Computed values

* CrP2O8 (C2/c), at 600 K: r2SCAN lattice contribution to the thermal conductivity parallel to a 4.2 W/(m K), κ_lat (b axis) 2.9 W/(m K), phonon thermal conductivity parallel to c 2.0 W/(m K)
* orthorhombic In2Te2S (#44), T = 600 K: r²SCAN+rVV10 lattice component of thermal conductivity (κl) 1.3 W/(m K), phonon thermal conductivity of the isotopically pure crystal 1.3 W/(m K), phonon thermal conductivity κph in grains of size 100 nm 0.99 W/(m K), phonon thermal diffusivity Dph 1.0 mm²/s, volumetric heat capacity at constant volume 1.25 MJ/(m³ K), Cv-weighted anharmonic phonon linewidth as % of frequency 6.5
* YVO3 (P63cm), at 600 K: r²SCAN+U lattice contribution to the thermal conductivity parallel to a 5.0 W/(m K), κ_lat (b axis) 5.0 W/(m K), phonon thermal conductivity parallel to c 6.2 W/(m K)
* fergusonite-type europium orthotantalate, T = 600 K: r2SCAN lattice component of thermal conductivity (κl) 3.0 W/(m K), phonon thermal conductivity of the isotopically pure crystal 3.0 W/(m K), phonon thermal conductivity κph in grains of size 100 nm 2.5 W/(m K), phonon thermal diffusivity Dph 0.99 mm²/s, volumetric heat capacity at constant volume 3.02 MJ/(m³ K), Cv-weighted anharmonic phonon linewidth as % of frequency 4.7
* monoclinic CoMnSc2O6 (#14), T = 600 K: r²SCAN+U lattice component of thermal conductivity (κl) 2.6 W/(m K), phonon thermal conductivity of the isotopically pure crystal 2.6 W/(m K), phonon thermal conductivity κph in grains of size 100 nm 2.4 W/(m K), phonon thermal diffusivity Dph 0.67 mm²/s, volumetric heat capacity at constant volume 3.83 MJ/(m³ K), Cv-weighted anharmonic phonon linewidth as % of frequency 6.7
* trigonal Mo2TeSe3 (#156), T = 300 K: r²SCAN+rVV10 lattice contribution to the thermal conductivity parallel to a 38 W/(m K), κ_lat (b axis) 38 W/(m K), phonon thermal conductivity parallel to c 1.8 W/(m K)
* monoclinic La15GdO24 (#5), T = 600 K: r2SCAN lattice contribution to the thermal conductivity parallel to a 3.1 W/(m K), κ_lat (b axis) 3.2 W/(m K), phonon thermal conductivity parallel to c 3.2 W/(m K)
* monoclinic CrTi2S6 (#12), T = 300 K: r²SCAN+rVV10 (remark: metallic, and in good metals electrons carry most of the heat; the lattice part leaves out scattering by electrons, so may be too high) lattice component of thermal conductivity (κl) 10 W/(m K), phonon thermal conductivity of the isotopically pure crystal 10 W/(m K), phonon thermal conductivity κph in grains of size 100 nm 6.1 W/(m K), phonon thermal diffusivity Dph 5.2 mm²/s, volumetric heat capacity at constant volume 1.92 MJ/(m³ K), Cv-weighted anharmonic phonon linewidth as % of frequency 1.7
* monoclinic Mg2ZnS3 (#9), T = 300 K: r2SCAN lattice component of thermal conductivity (κl) 13 W/(m K), phonon thermal conductivity of the isotopically pure crystal 13 W/(m K), phonon thermal conductivity κph in grains of size 100 nm 6.3 W/(m K), phonon thermal diffusivity Dph 7.6 mm²/s, volumetric heat capacity at constant volume 1.69 MJ/(m³ K), Cv-weighted anharmonic phonon linewidth as % of frequency 0.87
* orthorhombic YAuSnS3 (#62), T = 300 K: r2SCAN lattice component of thermal conductivity (κl) 1.2 W/(m K), phonon thermal conductivity of the isotopically pure crystal 1.2 W/(m K), phonon thermal conductivity κph in grains of size 100 nm 0.93 W/(m K), phonon thermal diffusivity Dph 0.77 mm²/s, volumetric heat capacity at constant volume 1.60 MJ/(m³ K), Cv-weighted anharmonic phonon linewidth as % of frequency 2.6
* sphalerite (zinc sulfide), T = 600 K: r2SCAN lattice component of thermal conductivity (κl) 15 W/(m K), phonon thermal conductivity of the isotopically pure crystal 16 W/(m K), phonon thermal conductivity κph in grains of size 100 nm 7.0 W/(m K), phonon thermal diffusivity Dph 7.2 mm²/s, volumetric heat capacity at constant volume 2.06 MJ/(m³ K), Cv-weighted anharmonic phonon linewidth as % of frequency 4.0
* cubic Mn3Fe2Ge3O12 (#230), T = 300 K: r²SCAN+U lattice component of thermal conductivity (κl) 1.5 W/(m K), phonon thermal conductivity of the isotopically pure crystal 1.6 W/(m K), phonon thermal conductivity κph in grains of size 100 nm 1.5 W/(m K), phonon thermal diffusivity Dph 0.52 mm²/s, volumetric heat capacity at constant volume 2.86 MJ/(m³ K), Cv-weighted anharmonic phonon linewidth as % of frequency 7.4
* Sr3BiP (Pnma), at 600 K: r²SCAN+rVV10 lattice component of thermal conductivity (κl) 0.47 W/(m K), phonon thermal conductivity of the isotopically pure crystal 0.47 W/(m K), phonon thermal conductivity κph in grains of size 100 nm 0.43 W/(m K), phonon thermal diffusivity Dph 0.42 mm²/s, volumetric heat capacity at constant volume 1.11 MJ/(m³ K), Cv-weighted anharmonic phonon linewidth as % of frequency 6.3